C$_{12}$H$_{44}$Cl$_{12}$In$_2$N$_6$O$_4$ in P$\bar{1}$ by r2SCAN+rVV10 -> electron DOS effective mass 1.4 m0, N$_c$ at 300 K 4.2e+19 cm^-3, energy separation to the next conduction band 0.12 eV, valence-band hole effective mass 17 m0, hole density-of-states effective mass 10 m0, effective density of states in the valence band at 300 K 8.2e+20 cm^-3
cubic cesium strontium chloride in Pm$\bar{3}$m by r2SCAN+rVV10 -> electron DOS effective mass 0.42 m0, N$_c$ at 300 K 6.8e+18 cm^-3, energy separation to the next conduction band 0.70 eV, valence-band hole effective mass 2.8 m0, hole density-of-states effective mass 10 m0, effective density of states in the valence band at 300 K 7.9e+20 cm^-3
C$_8$H$_{18}$BBr$_2$NO$_2$ in P$\bar{1}$ by r2SCAN+rVV10 -> electron DOS effective mass 12 m0, N$_c$ at 300 K 9.9e+20 cm^-3, energy separation to the next conduction band 0.02 eV, valence-band hole effective mass 44 m0, hole density-of-states effective mass 15 m0, effective density of states in the valence band at 300 K 1.4e+21 cm^-3
Li$_3$Rh$_2$IrO$_6$ (lithium rhodium iridium oxide) in C2/m by r2SCAN meta-GGA -> electron DOS effective mass 3.0 m0, N$_c$ at 300 K 1.3e+20 cm^-3, energy separation to the next conduction band 0.19 eV, valence-band hole effective mass 9.2 m0, hole density-of-states effective mass 16 m0, effective density of states in the valence band at 300 K 1.6e+21 cm^-3
Cs4Cu3F10 in C2 by r2SCAN meta-GGA -> electron DOS effective mass 15 m0, N$_c$ at 300 K 1.5e+21 cm^-3, separation between the lowest conduction band and the next one of the same spin 0.02 eV, energy distance to the bottom of the conduction band of opposite spin 3.11 eV, valence-band hole effective mass 5.4 m0, hole density-of-states effective mass 6.4 m0
KMgInBr$_6$ (potassium magnesium indium bromide) in P$\bar{3}$1c by r2SCAN+rVV10 -> electron DOS effective mass 0.77 m0, N$_c$ at 300 K 1.7e+19 cm^-3, energy separation to the next conduction band 0.09 eV, valence-band hole effective mass 4.2 m0, hole density-of-states effective mass 11 m0, effective density of states in the valence band at 300 K 9.4e+20 cm^-3
Rb2Ca2NpO6 in C2/m by r2SCAN meta-GGA -> electron DOS effective mass 8.0 m0, N$_c$ at 300 K 5.7e+20 cm^-3, separation between the lowest conduction band and the next one of the same spin 0.00 eV, energy distance to the bottom of the conduction band of opposite spin 0.11 eV, hole density-of-states effective mass 30 m0, effective density of states in the valence band at 300 K 4.2e+21 cm^-3
HgNpSnBr$_6$ (mercury neptunium tin bromide) in P312 by r2SCAN+rVV10 -> electron DOS effective mass 13 m0, N$_c$ at 300 K 1.1e+21 cm^-3, separation between the lowest conduction band and the next one of the same spin 0.00 eV, energy distance to the bottom of the conduction band of opposite spin 0.68 eV, valence-band hole effective mass 1.2 m0, hole density-of-states effective mass 0.72 m0
Na$_2$LaPuS$_4$ (sodium lanthanum plutonium sulfide) in P2/m by r2SCAN meta-GGA -> electron DOS effective mass 8.7 m0, N$_c$ at 300 K 6.4e+20 cm^-3, separation between the lowest conduction band and the next one of the same spin 0.15 eV, energy distance to the bottom of the conduction band of opposite spin 0.87 eV, valence-band hole effective mass 3.6 m0, hole density-of-states effective mass 4.3 m0
CsLiLaCl5 in C2/c by r2SCAN+rVV10 -> electron DOS effective mass 42 m0, N$_c$ at 300 K 6.9e+21 cm^-3, energy separation to the next conduction band 0.00 eV, valence-band hole effective mass 12 m0, hole density-of-states effective mass 17 m0, effective density of states in the valence band at 300 K 1.7e+21 cm^-3
C$_{10}$H$_{14}$S$_2$ in C2/c by r2SCAN+rVV10 -> electron DOS effective mass 1.2 m0, N$_c$ at 300 K 3.1e+19 cm^-3, energy separation to the next conduction band 0.36 eV, valence-band hole effective mass 2.4 m0, hole density-of-states effective mass 3.7 m0, effective density of states in the valence band at 300 K 1.8e+20 cm^-3
AlGeS$_3$Tl in P2$_1$/m by r2SCAN meta-GGA -> electron DOS effective mass 1.5 m0, N$_c$ at 300 K 4.6e+19 cm^-3, energy separation to the next conduction band 0.00 eV, valence-band hole effective mass 0.55 m0, hole density-of-states effective mass 1.0 m0, effective density of states in the valence band at 300 K 2.6e+19 cm^-3
KLu$_2$CuS$_4$ (potassium lutetium copper sulfide) in Cmcm by r2SCAN meta-GGA -> electron DOS effective mass 0.96 m0, N$_c$ at 300 K 2.4e+19 cm^-3, energy separation to the next conduction band 0.00 eV, valence-band hole effective mass 0.87 m0, hole density-of-states effective mass 1.2 m0, effective density of states in the valence band at 300 K 3.2e+19 cm^-3
Cu$_3$SeTe$_3$V in R3m by r2SCAN meta-GGA -> electron DOS effective mass 4.6 m0, N$_c$ at 300 K 2.5e+20 cm^-3, energy separation to the next conduction band 0.00 eV, valence-band hole effective mass 0.48 m0, hole density-of-states effective mass 0.46 m0, effective density of states in the valence band at 300 K 7.9e+18 cm^-3
cadmium metaphosphate in P2$_1$2$_1$2$_1$ by r2SCAN meta-GGA -> electron DOS effective mass 0.53 m0, N$_c$ at 300 K 9.8e+18 cm^-3, energy separation to the next conduction band 1.65 eV, valence-band hole effective mass 7.3 m0, hole density-of-states effective mass 11 m0, effective density of states in the valence band at 300 K 8.9e+20 cm^-3
NiAl$_2$S$_4$ (nickel aluminum sulfide) in R$\bar{3}$m by r2SCAN+rVV10 -> electron DOS effective mass 4.5 m0, N$_c$ at 300 K 2.4e+20 cm^-3, separation between the lowest conduction band and the next one of the same spin 0.11 eV, valence-band hole effective mass 1.0 m0, hole density-of-states effective mass 2.9 m0, effective density of states in the valence band at 300 K 1.2e+20 cm^-3
Cu2Fe5(PO4)6 in P-1 by r2SCAN+U -> electron DOS effective mass 17 m0, N$_c$ at 300 K 1.7e+21 cm^-3, separation between the lowest conduction band and the next one of the same spin 0.00 eV, hole density-of-states effective mass 15 m0, effective density of states in the valence band at 300 K 1.4e+21 cm^-3, energy offset ΔE to the next same-spin valence band 0.95 eV
C$_{22}$H$_{14}$N$_2$ in P$\bar{1}$ by r2SCAN+rVV10 -> electron DOS effective mass 2.0 m0, N$_c$ at 300 K 6.9e+19 cm^-3, energy separation to the next conduction band 0.73 eV, valence-band hole effective mass 5.7 m0, hole density-of-states effective mass 5.1 m0, effective density of states in the valence band at 300 K 2.9e+20 cm^-3
CaZnF4 in Cmc21 by r2SCAN meta-GGA -> electron DOS effective mass 0.58 m0, N$_c$ at 300 K 1.1e+19 cm^-3, energy separation to the next conduction band 2.63 eV, valence-band hole effective mass 3.3 m0, hole density-of-states effective mass 11 m0, effective density of states in the valence band at 300 K 9.1e+20 cm^-3
PaBr4F in I4/m by r2SCAN+rVV10 -> electron DOS effective mass 32 m0, N$_c$ at 300 K 4.5e+21 cm^-3, energy separation to the next conduction band 0.15 eV, valence-band hole effective mass 4.3 m0, hole density-of-states effective mass 7.7 m0, effective density of states in the valence band at 300 K 5.4e+20 cm^-3
AgCuInGaTe4 in I-4 by r2SCAN+rVV10 -> electron DOS effective mass 0.070 m0, N$_c$ at 300 K 4.6e+17 cm^-3, energy separation to the next conduction band 1.10 eV, valence-band hole effective mass 0.47 m0, hole density-of-states effective mass 0.63 m0, effective density of states in the valence band at 300 K 1.2e+19 cm^-3
BaZnCr$_2$O$_8$ (barium zinc chromium oxide) in R$\bar{3}$ by r2SCAN meta-GGA -> electron DOS effective mass 13 m0, N$_c$ at 300 K 1.1e+21 cm^-3, energy separation to the next conduction band 0.06 eV, valence-band hole effective mass 4.2 m0, hole density-of-states effective mass 13 m0, effective density of states in the valence band at 300 K 1.2e+21 cm^-3
Cr$_3$FO$_{12}$Sr$_5$ in P6$_3$ by r2SCAN+U -> electron DOS effective mass 6.8 m0, N$_c$ at 300 K 4.4e+20 cm^-3, separation between the lowest conduction band and the next one of the same spin 0.00 eV, energy distance to the bottom of the conduction band of opposite spin 0.86 eV, valence-band hole effective mass 34 m0, hole density-of-states effective mass 11 m0
EuGaO$_{12}$Rb$_2$Si$_4$ in C2/c by r2SCAN meta-GGA -> electron DOS effective mass 22 m0, N$_c$ at 300 K 2.6e+21 cm^-3, separation between the lowest conduction band and the next one of the same spin 0.00 eV, energy distance to the bottom of the conduction band of opposite spin 3.63 eV, hole density-of-states effective mass 17 m0, effective density of states in the valence band at 300 K 1.7e+21 cm^-3